First-principles data

Crystal  Space group  System  Functional  Remark  Result
Au2HgSSe3Si  Cm  -  r2SCAN meta-GGA  -  lowest optical phonon at the zone centre (negative if imaginary) 17.54 cm⁻¹
CdF12Hg4  I4/mmm  -  r2SCAN meta-GGA  -  reflectance (450 nm) 4 %; reflectance (550 nm) 8 %; reflectance (633 nm) 4 %; reflectance (650 nm) 4 %
Cu2Zn0.5Mn0.5SiS4  Pmn21  chemically disordered alloy  r2SCAN meta-GGA  -  volume 18.1 Å³/atom
BaSrCrRuO6  P63mc  -  r2SCAN meta-GGA  -  volume 12.8 Å³/atom
C6H3Cl3  C2/c  at 1 GPa  rVV10  doubtful  electron effective mass 2.76 m_e
In2Ir  -  (110)-oriented film, roughly 9 angstroms thick  HSE06 hybrid DFT  -  work function 4.30 eV
AgAlGeSe4  I-4  -  r2SCAN and r2SCAN+rVV10  signs depend on the cell's orientation  Pockels coefficient (r41) -4.72 pm/V; Pockels coefficient (r63) -3.91 pm/V; Pockels coefficient (r51) 0.57 pm/V; Pockels coefficient (r13) 0.27 pm/V
Sr2Pd4P3  I-4m2  -  r2SCAN meta-GGA  -  shear modulus 42 GPa; Young's modulus 112 GPa
Cu2GeHgSTe3  Cm  -  r2SCAN+rVV10  -  states at the Fermi level per eV per atom of its element (Cu 3d) 0.018; states at the Fermi level per eV per atom of its element (Hg 5d) 0.001; states at the Fermi level per eV per atom of its element (Ge 4s) 0.003; states at the Fermi level per eV per atom of its element (Ge 4p) 0.002; states at the Fermi level per eV per atom of its element (Te 5s) 0.001; states at the Fermi level per eV per atom of its element (Te 5p) 0.021
FeIr3  I-43m  -  r2SCAN meta-GGA  -  largest atomic moment 3.08 μB; magnetisation 0.57 T; size of the spin polarisation at Fermi level 7 %; lead of parallel spins over the best other order 8 meV per magnetic atom
Ti2PtN  R-3m  -  r2SCAN meta-GGA  -  unscreened plasma energy of free electrons 4.43 eV; least unscreened plasma energy over polarisations 2.31 eV; lowest plasmon 11.42 eV; plasmonic quality −ε1/ε2 at 633 nm 0.34; sunlight absorbed by an opaque piece 39 %; daylight through a 10 nm film 31 %
MgSeO4  Pnma  -  r2SCAN meta-GGA  -  rms displacement along one axis at 298 K (Mg) 0.096 Å; rms displacement along one axis at 298 K (Se) 0.072 Å; rms displacement along one axis at 298 K (O) 0.096 Å
AuGaV  P4/nmm  -  r2SCAN meta-GGA  -  bulk modulus 115 GPa
Hg2MgTe3  Cc  (010) face, MgHgTe2-terminated, with Hg2Te2 beneath  r2SCAN+rVV10  -  outer atoms move out from slab middle (Te) 0.25 Å; outer atoms move out from slab middle (Mg) -0.59 Å; outer atoms move out from slab middle (Hg) -0.60 Å
Ag2HgSiSe3S  Cm  electrons  HSE06 with spin–orbit coupling  -  Seebeck coefficient at 300 K (doping 1e+18 per cm³) -285 μV/K; Seebeck coefficient at 300 K (doping 1e+19 per cm³) -115 μV/K; Seebeck coefficient at 300 K (doping 1e+20 per cm³) -33 μV/K
Br6CrMgRb  -  (11-20)-oriented film, ~10 Å thick, outermost Br replaced by I  sX-LDA  -  calculated band gap 1.26 eV
LiGaCl4 (lithium tetrachlorogallate)  I-4  -  r2SCAN+rVV10  -  nearest neighbours (Ga–Cl) 2.19 Å; nearest neighbours (Li–Cl) 2.36 Å
LaNiIn4  Cmcm  (130) surface, no spin  r2SCAN+rVV10  -  surface energy 1.11 J/m2
Y5As4Te  C2/m  -  r2SCAN+rVV10  -  resistivity times mean free path along worst axis 40.1 ×10⁻¹⁶ Ω m²
Ba2NCl  R-3m  -  GGA-PBEsol  -  lowest optical phonon at the zone centre (negative if imaginary) 65.86 cm⁻¹
Mg4Bi3  I-43d  -  BEEF-vdW  -  formation energy -0.11 eV/atom
Ag2Au2BaCa  P-3m1  -  GGA-PBEsol  -  elastic constant C33 67.29 GPa; elastic constant C44 18.94 GPa; Drude plasma energy (mean over directions) 4.187 eV; Drude plasma energy (in the basal plane) 4.648 eV; resistivity times mean free path, ρλ (mean over directions) 21.24 10⁻¹⁶ Ω m²; resistivity times mean free path, ρλ (in the basal plane) 17.43 10⁻¹⁶ Ω m²
CdCu2SeSnTe3  Cm  neutral vacancy on the Se sublattice (VSe)  r2SCAN+rVV10  -  change of the net moment by a vacancy 0.00 μB
ScHfFeCo  P4mm  -  r2SCAN with spin–orbit coupling  -  orbital moments (spins along c, Hf) -0.002 μB; orbital moments (spins along c, Fe) 0.002 μB; orbital moments (spins along c, Co) 0.046 μB; orbital moments (spins along a, Sc) -0.003 μB; orbital moments (spins along a, Hf) -0.003 μB